[HSE06] AgMnInS₃ (P1): unit cell volume (Z = 1) = 143.7 Å³, volume per atom = 23.96 Å³
[r2SCAN] Sr12Al14O33 (I-4): unit cell volume = 1869 Å³, number of atoms in the cell = 118
[PBEsol] Mg₂PBr (P-6m2): unit cell volume (4 atoms) = 96.98 Å³
[r2SCAN] Y₂PtSn₄ (Amm2): unit cell volume (14 atoms) = 351.1 Å³, volume per atom = 25.08 Å³